First-principles data

Q: What does r2SCAN+U shifted to the HSE06 gap give for Mg3Fe4V6O24 (space group P-1)?
A: The RI (long-wavelength limit) is 2.09, the optical permittivity ε_opt is 4.38, the refractive index at a wavelength of 589 nm is 2.18, the birefringence in the long-wavelength limit is 0.063, the birefringence at 589 nm is 0.070 and the V-number is 17.

Q: What does r2SCAN+U shifted to the HSE06 gap give for Li₂Fe(HPO₄)(PO₄) (space group P2₁)?
A: The RI (long-wavelength limit) is 1.72, the optical permittivity ε_opt is 2.95, the refractive index at a wavelength of 589 nm is 1.75, the birefringence in the long-wavelength limit is 0.024, the birefringence at 589 nm is 0.029 and the V-number is 25.

Q: What does r2SCAN shifted to the HSE06 gap give for RbCuRuF₆ (space group C2/c)?
A: The RI (long-wavelength limit) is 1.76, the optical permittivity ε_opt is 3.11, the refractive index at a wavelength of 589 nm is 2.07, the birefringence in the long-wavelength limit is 0.183, the birefringence at 589 nm is 0.497 and the direct optical absorption onset E_onset at 1 μm⁻¹ is 2.43 eV.

Task: estimate the r2SCAN+rVV10 shifted to the HSE06 gap result for Ba₃Sr₃Sb₂N₂ (space group P6₃/mmc).
Answer: RI (long-wavelength limit) 2.86, optical permittivity ε_opt 8.16, refractive index at a wavelength of 589 nm 3.43, birefringence in the long-wavelength limit 0.010, birefringence at 589 nm 0.008 and direct optical absorption onset E_onset at 1 μm⁻¹ 1.52 eV

Task: estimate the r2SCAN shifted to the HSE06 gap result for inverse spinel CuGa₂O₄ (space group P4₁22).
Answer: RI (long-wavelength limit) 1.94, optical permittivity ε_opt 3.78, refractive index at a wavelength of 589 nm 1.99, birefringence in the long-wavelength limit 0.131, birefringence at 589 nm 0.156 and V-number 28

Task: estimate the r2SCAN shifted to the HSE06 gap result for Cr2(CN2)3 (space group R-3c).
Answer: RI (long-wavelength limit) 2.42, optical permittivity ε_opt 5.88, refractive index at a wavelength of 589 nm 2.63, birefringence in the long-wavelength limit 1.114, birefringence at 589 nm 1.384 and direct optical absorption onset E_onset at 1 μm⁻¹ 3.07 eV

Q: What does r2SCAN shifted to the HSE06 gap with spin–orbit coupling give for RbPbSbBr₆ (space group P312)?
A: The RI (long-wavelength limit) is 2.08, the optical permittivity ε_opt is 4.32, the refractive index at a wavelength of 589 nm is 2.21, the birefringence in the long-wavelength limit is 0.027, the birefringence at 589 nm is 0.041 and the V-number is 9.7.

Task: estimate the r2SCAN+rVV10 shifted to the HSE06 gap result for BaMg₂Sb₂ (space group P3̄m1).
Answer: RI (long-wavelength limit) 2.97, optical permittivity ε_opt 8.83, refractive index at a wavelength of 589 nm 3.85, birefringence in the long-wavelength limit 0.046, birefringence at 589 nm 0.019 and direct optical absorption onset E_onset at 1 μm⁻¹ 2.15 eV

Q: What does r2SCAN shifted to the HSE06 gap give for MgIn₂O₄ (space group Cm)?
A: The RI (long-wavelength limit) is 1.91, the optical permittivity ε_opt is 3.66, the refractive index at a wavelength of 589 nm is 1.97, the birefringence in the long-wavelength limit is 0.037, the birefringence at 589 nm is 0.040 and the V-number is 20.

Task: estimate the r2SCAN+rVV10 shifted to the HSE06 gap result for CuC₅NH₅Cl₃ (space group P1̄).
Answer: RI (long-wavelength limit) 1.92, optical permittivity ε_opt 3.70, refractive index at a wavelength of 589 nm 2.02, birefringence in the long-wavelength limit 0.428, birefringence at 589 nm 0.550 and direct optical absorption onset E_onset at 1 μm⁻¹ 2.71 eV

Q: What does r2SCAN+U+rVV10 shifted to the HSE06 gap give for NH₄FeCl₄ (space group I4₁/a)?
A: The RI (long-wavelength limit) is 1.73, the optical permittivity ε_opt is 3.00, the refractive index at a wavelength of 589 nm is 1.79, the birefringence in the long-wavelength limit is 0.003, the birefringence at 589 nm is 0.002 and the V-number is 16.

Task: estimate the r2SCAN+rVV10 shifted to the HSE06 gap result for Cs₃GaS₃ (space group C2/m).
Answer: RI (long-wavelength limit) 1.96, optical permittivity ε_opt 3.82, refractive index at a wavelength of 589 nm 2.02, birefringence in the long-wavelength limit 0.074, birefringence at 589 nm 0.088 and V-number 20

Task: estimate the r2SCAN shifted to the HSE06 gap with spin–orbit coupling result for Ba₂BiTaS₆ (space group C2/m).
Answer: RI (long-wavelength limit) 3.29, optical permittivity ε_opt 10.8, refractive index at a wavelength of 589 nm 3.83, birefringence in the long-wavelength limit 0.110, birefringence at 589 nm 0.272 and direct optical absorption onset E_onset at 1 μm⁻¹ 1.42 eV

Task: estimate the r2SCAN+rVV10 shifted to the HSE06 gap result for (NH4)2H2P2O6 (space group Pccn).
Answer: RI (long-wavelength limit) 1.55, optical permittivity ε_opt 2.39, refractive index at a wavelength of 589 nm 1.56, birefringence in the long-wavelength limit 0.013, birefringence at 589 nm 0.011 and V-number 64

Q: What does r2SCAN+rVV10 shifted to the HSE06 gap give for C₁₈H₂₀CdN₆O₈ (space group P1̄)?
A: The RI (long-wavelength limit) is 1.81, the optical permittivity ε_opt is 3.27, the refractive index at a wavelength of 589 nm is 1.86, the birefringence in the long-wavelength limit is 0.478, the birefringence at 589 nm is 0.560 and the V-number is 19.

Task: estimate the r2SCAN+U shifted to the HSE06 gap result for LaMo(PO₄)₂ (space group P3̄m1).
Answer: RI (long-wavelength limit) 1.82, optical permittivity ε_opt 3.31, refractive index at a wavelength of 589 nm 1.85, birefringence in the long-wavelength limit 0.050, birefringence at 589 nm 0.052 and V-number 36